Simulation summary

| formula | symmetry | method | remark | result |
|---|---|---|---|---|
| cesium tribromide | Pnma | HSE | - | cell volume 682.0 Å³; number of formula units Z 4 |
| zinc hexafluorotitanate | Fm$\bar{3}$m | MS1 | - | cell volume (32 atoms) 476.8 Å³ |
| Zn$_{4}$MgSe$_{2}$Te$_{3}$ | R3m | GGA-PBEsol | - | cell volume (hexagonal axes) 797.6 Å³; number of formula units Z 3; volume per atom 26.59 Å³ |
| WFeRu6 | P4/mmm | GGA-PBEsol | not the ground state | cell volume 107.0 Å³; number of atoms in the cell 8 |
| CuTa$_{3}$ | P4/mmm | r²SCAN | - | cell volume 65.91 Å³; number of atoms in the cell 4 |
| EuAlTeO6 | P312 | r²SCAN | - | cell volume (Z = 1) 110.3 Å³; volume per atom 12.26 Å³ |
| trigonal GST-147 | - | rev-vdW-DF2 | - | cell volume (Z = 1) 379.5 Å³; volume per atom 31.62 Å³ |
| W$_{2}$S$_{3}$Te | P2/m | PET-OMat-S+D3(BJ) (machine-learned potential) | - | cell volume 232.0 Å³; number of formula units Z 2 |